Within r2SCAN+rVV10, C4H12AgCsN2O8S4 (C2/c) is found to have an electron mass within layers of 0.84 m_e, an electron density of states mass of 0.88 m_e, an effective density of conduction states at 300 K of 2.1e+19 per cm³, a distance to the next conduction band of 0.18 eV, a hole mass of 20 m_e and a hole mass within layers of 15 m_e. C4H4O4Pb (P21/c) was studied in r2SCAN+rVV10, where its electron mass within layers equals 1.0 m_e, its electron density of states mass equals 2.6 m_e, its effective density of conduction states at 300 K equals 1e+20 per cm³, its distance to the next conduction band equals 0.18 eV, its hole mass equals 3.3 m_e and its hole mass within layers equals 3.2 m_e. AlHCl4 (C2/c, no. 15) was studied in r2SCAN+rVV10, where its electron mass within layers equals 1.4 m_e, its electron density of states mass equals 2.4 m_e, its effective density of conduction states at 300 K equals 9.3e+19 per cm³, its distance to the next conduction band equals 0.14 eV, its hole mass equals 4.5 m_e and its hole mass within layers equals 3.2 m_e. Within r2SCAN+rVV10, chalcostibite CuSbS2 (Pnma) is found to have an electron mass within layers of 0.52 m_e, an electron density of states mass of 2.1 m_e, an effective density of conduction states at 300 K of 7.8e+19 per cm³, a distance to the next conduction band of 0.00 eV, a hole mass of 2.3 m_e and a hole mass within layers of 2.0 m_e. Within r2SCAN+rVV10, RbTlPuSe3 (P21/m, no. 11) is found to have an electron mass within layers of 11 m_e, an electron density of states mass of 8.8 m_e, an effective density of conduction states at 300 K of 6.5e+20 per cm³, a distance to the next conduction band of its spin of 0.00 eV, a hole mass of 4.3 m_e and a hole mass within layers of 4.9 m_e. C18H18Bi2Br6S4 (P-1, no. 2) was studied in r2SCAN+rVV10, where its electron mass within layers equals 1.0 m_e, its electron density of states mass equals 2.9 m_e, its effective density of conduction states at 300 K equals 1.2e+20 per cm³, its distance to the next conduction band equals 0.10 eV, its hole mass equals 3.4 m_e and its hole mass within layers equals 2.3 m_e. SrPbI4 (P2/m, no. 10) was studied in r2SCAN+rVV10, where its electron mass within layers equals 0.41 m_e, its electron density of states mass equals 1.2 m_e, its effective density of conduction states at 300 K equals 3.4e+19 per cm³, its distance to the next conduction band equals 0.53 eV, its hole mass equals 1.2 m_e and its hole mass within layers equals 1.1 m_e. NiHCl4 (P-1, no. 2) was studied in r2SCAN+U+rVV10, where its electron mass within layers equals 10 m_e, its electron density of states mass equals 10 m_e, its effective density of conduction states at 300 K equals 8.3e+20 per cm³, its distance to the next conduction band of its spin equals 0.00 eV, its hole mass equals 4.9 m_e and its hole mass within layers equals 4.0 m_e. Within r2SCAN+rVV10, Hg2TcBr8 (C2/m, no. 12) is found to have an electron mass within layers of 18 m_e, an electron density of states mass of 11 m_e, an effective density of conduction states at 300 K of 9.6e+20 per cm³, a distance to the next conduction band of its spin of 0.00 eV, a hole mass of 3.1 m_e and a hole mass within layers of 6.3 m_e. SbP5 (Cm, no. 8) was studied in r2SCAN+rVV10, where its electron mass within layers equals 0.66 m_e, its electron density of states mass equals 0.75 m_e, its effective density of conduction states at 300 K equals 1.6e+19 per cm³, its distance to the next conduction band equals 0.55 eV, its hole mass equals 1.2 m_e and its hole mass within layers equals 1.4 m_e.